{"formula": "hexagonal NbSCl", "sg": "P63mc, #186", "xc": "HSE06+D3", "magnetic moment per formula unit [μB]": 0.00}
{"formula": "Al2VO4", "sg": "I-42d", "xc": "DFT-HSE06", "magnetic moment [μB per formula unit]": 0.00}
{"formula": "trigonal EuMg2Sb2", "sg": "P-3m1, #164", "xc": "HSE06+D3", "remark": "in its own antiferromagnetic order", "total magnetic moment [μB per formula unit]": 0.00}
{"formula": "orthorhombic Ca2MoO4", "sg": "Pbca, #61", "xc": "DFT-HSE06", "net moment [μB/formula unit]": 0.00}